| formula | symmetry | method | remark | energy of formation [eV per atom] |
|---|---|---|---|---|
| PdCu4Sn | F-43m | MACE-MPA-0 (machine-learned potential) | - | -0.07 |
| Li3Sb11S18 | P1 | r2SCAN+rVV10 | - | -0.49 |
| ordered Mg0.2Cd0.8S0.6Te0.2Se0.2 | Pm, #6 | PET-OMAD-S (machine-learned potential) | - | -0.66 |
| ordered HfSb0.5As0.25P0.25 | P-3m1, #164 | HSE06 hybrid DFT | doubtful: it includes the strain energy of another functional's geometry | -1.03 |
| CsRbVF2Br4 | I-4m2, #119 | DFT (PBEsol) | - | -1.94 |
| Sc2InN2 | Immm | r2SCAN meta-GGA | - | -1.39 |
| Ir2HfSi | Pnma, #62 | r2SCAN meta-GGA | - | -0.98 |
| MgRu2Si | Fm-3m | r2SCAN meta-GGA | - | -0.36 |